According to r2SCAN, the (10-10) surface of hexagonal Mn5Si3 (P63/mcm) (ending in Si over Mn) has a work function of 4.74 eV.